Ta2WSe6 (C2/m)
functional: r²SCAN+rVV10
Bader volume averaged over Ta sites: 13.0 Å^3
Bader volume averaged over W sites: 15.2 Å^3
Bader volume averaged over Se sites: 26.1 Å^3

Na$_4$LaCe$_3$S$_8$ (R$\bar{3}$m, #166)
functional: r²SCAN
Bader volume averaged over Na sites: 9.8 Å^3
Bader volume averaged over La sites: 21.0 Å^3
Bader volume averaged over Ce sites: 20.4 Å^3
Bader volume averaged over S sites: 35.0 Å^3

K$_3$NpPu$_3$S$_8$ (R$\bar{3}$m, #166)
functional: r²SCAN+rVV10
Bader volume averaged over K sites: 21.6 Å^3
Bader volume averaged over Np sites: 19.2 Å^3
Bader volume averaged over Pu sites: 20.8 Å^3
Bader volume averaged over S sites: 33.5 Å^3

Ba$_2$Sr(PO$_4$)$_2$ (R$\bar{3}$m, #166)
functional: r²SCAN
Bader volume averaged over Ba sites: 21.7 Å^3
Bader volume averaged over Sr sites: 17.2 Å^3
Bader volume averaged over P sites: 2.8 Å^3
Bader volume averaged over O sites: 14.8 Å^3

Y$_2$Fe$_2$O$_7$ (Fd$\bar{3}$m, #227)
functional: r²SCAN+U
Bader volume averaged over Y sites: 11.9 Å^3
Bader volume averaged over Fe sites: 7.0 Å^3
Bader volume averaged over O sites: 12.5 Å^3

Li$_5$CrF$_8$ (Cmmm, #65)
functional: r²SCAN+U
Bader volume averaged over Li sites: 2.9 Å^3
Bader volume averaged over Cr sites: 7.3 Å^3
Bader volume averaged over F sites: 14.3 Å^3

FrRbS2 (Imm2)
functional: r²SCAN+rVV10
Bader volume averaged over Fr sites: 43.9 Å^3
Bader volume averaged over Rb sites: 30.5 Å^3
Bader volume averaged over S sites: 36.3 Å^3

Sr3Pd3Zn2 (Cmcm)
functional: r²SCAN
Bader volume averaged over Sr sites: 20.3 Å^3
Bader volume averaged over Pd sites: 29.9 Å^3
Bader volume averaged over Zn sites: 19.4 Å^3